Computed values

Mn1 O1 (Cmc21, #36)
functional: HSE12s
remark: doubtful: it relaxed to a cell whose proportions differ from the given one's by over 8%
maximum site-projected spin moment: 4.302 μ_B
lab value: Mn1 O1 (Fm-3m): ordered moment = 4.79 μB (for Mn)

O4 Os1 Rb4 (C2/m, #12)
functional: vdW-DF-cx
maximum site-projected spin moment: 1.220 μ_B

Mn1 Rh1 Sn1 Ti1 (F-43m, #216), fixed TiMnRhGe cell
functional: optB88-vdW
maximum site-projected spin moment: 0.000 μ_B

F4 Ni1 Sr1, (010) slab, film thickness ~7 Å, plane indexed on the ordered lattice, Br replacing the outermost F atoms
functional: vdW-DF-cx
maximum site-projected spin moment: 1.604 μ_B

Hf1 O7 Si2 V1 (C2, #5)
functional: DFT-r2SCAN
maximum site-projected spin moment: 2.404 μ_B

Co1 Cr1 Cu1 S4 (P222, #16)
functional: N12-SX
maximum site-projected spin moment: 1.845 μ_B

Ni1 Pt4 (I4/m, #87), neutral O_i, 30-atom supercell
functional: HISS
maximum site-projected spin moment: 1.503 μ_B

tetragonal SrWO4, Lu_Sr, doped with 10% lutetium
functional: MS-PBEl
remark: doubtful: differences from other cells or methods may come from unequal k-meshes, smearings or other settings
maximum site-projected spin moment: 0.135 μ_B

CoIn2TiO6 (R3)
functional: OFR2
maximum site-projected spin moment: 2.565 μ_B

KCrSe2 (R-3m)
functional: DFT-r2SCAN
maximum site-projected spin moment: 2.954 μ_B